Simulation summary

SrTh2GeNb2O12 [C2/c]; r²SCAN; cell volume V 962.6 Å³; number of atoms in the cell 72
monoclinic ScAg3As2O8 [C2/m]; HSE; cell volume V 379.6 Å³; number of formula units Z 2